Calculations on VMo2 (P-3m1) with DFT-PBEsol yield a compression modulus of 257 GPa.
Calculations on a (111) slab of NaCl-type gadolinium monotelluride (outermost layer half a plane of Gd, subsurface Te) with r²SCAN+rVV10 yield an E$_{vac}$ − E$_{F}$ of 3.2 eV.
Calculations on N$_{\mathrm{S}}$ in KTbS$_{2}$ (R$\bar{3}$m) (under the most favorable growth conditions for the defect) with r²SCAN+rVV10 with HSE06 band edges yield a formation energy ΔE$_{f}$ with the Fermi level at the center of the bandgap of 1.49 eV.
With DFT-r2SCAN, we obtain for iron-hafnium-boron metallic glass (59 at.% Fe, 9 at.% Hf and 32 at.% B) (remark: a learned potential made the glass) a mass density (ρ) of 8.29 g/cc.
With DFT-r2SCAN, we obtain for Ce6Mg23Si (Fm-3m) a compression modulus of 39 GPa.
With DFT-r2SCAN, we obtain for Ba$_{2}$CoGe (R3m) a theoretical E$_{gap}$ of 0.0 eV.
Calculations on N$_{\mathrm{Se}}$ in HgRh$_{2}$Se$_{4}$ (Fd$\bar{3}$m) with r²SCAN with HSE06 band edges yield a zero-phonon energy for electron capture at a centre of charge 0 of 0.54 eV, a Franck–Condon relaxation energy on electron trapping by the 0 charge state of 0.08 eV, a PL peak position for radiative electron capture by the 0 charge state of 0.45 eV and a full width at half maximum of the emission band at room temperature for electron capture at charge 0 of 0.16 eV.
With DFT-PBEsol, we obtain for Li$_{3}$PdGa$_{2}$Al$_{3}$ (P$\bar{6}$2m) a volume of 15 Å³ per atom.